Computed values

silver gold bromide (AgAuBr4) (P2_1/c) | rev-vdW-DF2 | volume of the unit cell (12 atoms): 332.6 Å³ | volume per atom: 27.72 Å³
HgGe2Bi2 (I4/mmm) | r2SCAN+rVV10 | volume of the unit cell (10 atoms): 295.0 Å³